Calculated properties

Na₃EuI₆ (space group No. 5) by r2SCAN+rVV10 → mean Bader charge (Na) 0.86 e, mean Bader charge (Eu) 1.72 e, mean Bader charge (I) -0.72 e